4H-SiC in P63mc, C on Si's site next to interstitial N by HSE06 (remark: C_Si–N_i(+2) can rearrange into a lower defect; the host may rearrange around C_Si–N_i(+2); C_Si–N_i can rearrange into a lower defect) => total spin moment for q = +2 1 μB
In6WO12 in R-3, O 1s core level by HSE06 => binding energy relative to the valence band maximum 526.31 eV
Au8 In2 Sb1 in C2/m by r2SCAN => imaginary part of the interband dielectric function at 0.5 eV 117, imaginary part of the interband dielectric function at 0.75 eV 73, imaginary part of the interband dielectric function at 1 eV 53, imaginary part of the interband dielectric function at 1.25 eV 43, imaginary part of the interband dielectric function at 1.5 eV 33, imaginary part of the interband dielectric function at 2 eV 20
Be2 Ge1 O4 in P21/c by r2SCAN => lattice contribution to the thermal conductivity at room temperature, maximized over direction (Boltzmann equation, r2SCAN functional) 36.88 W m-1 K-1, lattice heat conductivity over linear thermal expansivity (λ_lat/α) at room temperature with the r2SCAN functional 6.28 MW/m
C1 S1 Sc2 in R3m, +2% biaxial strain in the (0001) plane by r2SCANh => calculated bandgap energy 0.87 eV
F3 O1 Ru1 in P212121 by r2SCAN => calculated E_g^dir 1.00 eV
ordered Cd0.25Zn0.75S in P-4m2 by Stillinger-Weber (force field) => frequency of the lowest Γ-point optical mode (negative values denote imaginary frequencies) 69.25 1/cm
R-3m PtCoO2(0001) on Pca21 ZrO2(210) by r2SCAN+rVV10 with HSE06 band edges (remark: this method failed a lab check: a barrier's change between two metals on one substrate) => n-type Schottky barrier 1.66 eV, p-type Schottky barrier 3.84 eV
LuxBi1−xVO4 (x = 0.125) in I41/amd, random-alloy phase by HSE06 => calculated electronic band gap E_g with SOC included 3.68 eV, calculated band gap bowing parameter 0.93 eV
ordered ZnGe0.5Si0.5As2 in I-4 by r2SCAN => calculated density 5.01 g/cc, energy above the convex hull of competing phases 0 meV atom⁻¹, E_coh per atom 3.13 eV per atom
S1 Se2 in P21/c, temperature: 900, bands: hse06, carriers: electrons, doping: 19 by AMSET without the carriers' screening of phonons (r2SCAN's bands fitted to HSE06's, with spin-orbit coupling) => AMSET-calculated electron mobility μ_e at 900 K 6 cm² V⁻¹ s⁻¹, second-best-axis μ_n at 900 K computed with AMSET 3 cm² V⁻¹ s⁻¹, POP share of the total electron scattering rate at 900 K (pure crystal) 66 %, polar optical phonon scattering rate of electrons in the pure crystal at 900 K 172.0 per ps, μ_n from AMSET at 900 K and 10¹⁹ electrons/cm³ 5 cm² V⁻¹ s⁻¹, electrical conductivity at an electron concentration of 10¹⁹ cm⁻³ and 900 K (AMSET) 8 S/cm
Ge1 K1 O5 W1 in C2/c by r2SCAN+U shifted to the HSE06 gap => refractive index extrapolated to infinite wavelength 2.14, electronic contribution to the dielectric constant 4.57, RI at 589 nm 1.98, long-wavelength birefringence 0.345, birefringence value (Δn) at λ = 589 nm 0.660, lowest photon energy with direct absorption coefficient α_dir ≥ 1 μm⁻¹ 1.31 eV
Ge1 Te4 Th4 in C2/m by r2SCAN+rVV10 => ΔH_f -1.30 eV per atom
O8 S2 Si1 in C2/m, at 600 K by r2SCAN+rVV10 => phonon frequency below which 50% of the heat is carried 152 1/cm, phonon frequency below which 90% of the heat is carried 372 1/cm
As2 Ca1 Ga2 Si2 in P-3m1 by AMSET (on HSE06's bands) => electron drift mobility in the photodiode 251.6 cm² V⁻¹ s⁻¹, hole mobility in the photodiode 653.7 cm² V⁻¹ s⁻¹
Cu2 Se2 Si1 Te2 Zn1(110) surface in C2, terminated by half a layer of Zn, with Se beneath, from the bulk band edges by HSE06 => surface electron affinity 4.31 eV